When U2Co3Ge (P63/mmc) is calculated with WC, the total magnetic moment is 0.00 μB/formula unit. When SrEuPt$_{2}$Ge$_{6}$ (Amm2, No. 38) is calculated with PBEsol (remark: another spin order may be lower), the total magnetic moment per formula unit is 6.79 μB. We ran r2SCAN+rVV10 on Ca3GaAs3 (Cmce) and found that its net magnetic moment per formula unit is 0.00 μB. We ran r2SCAN on YTaCo (P4/nmm) and found that its magnetic moment per formula unit is 0.00 μB.